At the r2SCAN+rVV10 level, Fm-3m HfN(100) on a P4_2/mnm MgF2(100) substrate shows a minimum atom–atom distance between film and substrate of 2.12 Å and an interface dipole of -1.42 eV. According to r²SCAN, Ca2Ge2Rh5Sc (space group P4/mbm) has a PDOS(EF) of calcium 3d orbitals per eV per atom of Ca of 0.16, a PDOS(EF) of scandium 3d orbitals per eV per atom of Sc of 0.29, a PDOS(EF) of rhodium 4d orbitals per eV per atom of Rh of 0.31, a PDOS(EF) of germanium 4s orbitals per eV per atom of Ge of 0.040 and a PDOS(EF) of germanium 4p orbitals per eV per atom of Ge of 0.26. According to r²SCAN, FeNa3S3 (space group P2_1/c) (at a temperature of 300 K) has a phonon frequency at 50% of cumulative κ_lat (grain size 100 nm) of 42 cm^-1 and a phonon frequency at 90% of cumulative κ_lat (grain size 100 nm) of 136 cm^-1. According to r²SCAN, Pt3Cu4 (space group R-3) has an unscreened free-electron (Drude) plasma energy of 4.88 eV, a minimum unscreened ħω_p over polarizations of 4.82 eV, a −Re(ε)/Im(ε) at a wavelength of 633 nm of 0.59, a solar absorptance of an opaque sample of 34 %, a daylight transmittance of a 10 nm film of 24 % and a spectral width of the hyperbolic regime of 0.00 eV. At the r2SCAN+U level, FeO8P2Ti (space group P2_1/m) shows a C46 of 0.1 GPa. According to r2SCAN+rVV10, amorphous Ge36Se35Te29 (remark: a learned potential made the glass) has a density ρ of 4.865 g cm⁻³, a Young's modulus of 21.363 GPa, an average coordination number of 2.713, a mean bond length of 2.508 Å and a formation energy per atom of -0.082 eV atom⁻¹. According to r²SCAN, As2CuTi (space group P4/nmm) has a plasma energy ħω_p of 3.81 eV, an rms Fermi velocity ⟨v_F²⟩^(1/2) of 4.28 ×10⁵ m/s, a ρλ of 16.2 ×10⁻¹⁶ Ω m², a lowest free-carrier plasma energy of 2.34 eV, an ωp,max of 4.37 eV and a best-axis ρλ of 12.5 ×10⁻¹⁶ Ω m². At the HSE level, CuPdPtSb (space group F-43m) shows a theoretical band-gap energy of 0.00 eV. At the r²SCAN level, anti-CdI2-type tantalum hemicarbide shows a superconducting Tc for a Coulomb pseudopotential of 0.10 of 0.00 K and a superconducting Tc for a Coulomb pseudopotential of 0.16 of 0.00 K. At the r2SCAN+U level, F6Fr2KNi (space group I4/mmm) shows an electron density-of-states effective mass of 6.5 m0, a 300 K effective density of conduction-band states NC of 4.1e+20 per cm³, a splitting between the lowest CB and the next like-spin CB of 4.97 eV, an absolute energy difference between the majority- and minority-spin conduction band edges of 1.51 eV, a mh of 5.6 m0 and a mdh* of 10 m0. At the r²SCAN level, CdPbSe4Sn2 (space group Pmmm) ([100], [010] shear strain component = +2.25%) shows a lowest optical-branch frequency at the BZ center (negative for an imaginary mode) of -51.04 cm^-1. According to r²SCAN, W15FeB16 (space group C2) has a G of 204 GPa and a Young's modulus of 512 GPa. According to GGA-PBEsol, Cu4HfZn (space group F-43m) has a ΔEf of -0.17 eV atom⁻¹. At the r2SCAN+SOC level, AuCu2S4Sb (space group I-42m) (remark: doubtful: it includes the strain energy of another functional's geometry) shows a ΔEf of -0.20 eV atom⁻¹. According to r²SCAN, Ta3WIr4 (space group Pmmm) has a Fermi-level DOS including spin-orbit effects of 0.54 per eV per atom and an atomization energy per atom with SOC of 7.54 eV atom⁻¹. At the r2SCAN+U level, NaV4O8 (space group Cm) shows a ΔEf of -2.44 eV atom⁻¹.